Q: What does r²SCAN give for ScHfNiIr in F-43m?
A: The elastic stiffness constant C11 is 210 GPa, the elastic stiffness constant C12 is 142 GPa and the elastic stiffness constant C44 is 70.7 GPa.

Q: What does r2SCAN+rVV10 give for Br6 Rb2 Sn1 Sr1 in #14?
A: The calculated direct band gap is 3.62 eV and the calculated band gap in the presence of spin-orbit coupling is 3.41 eV.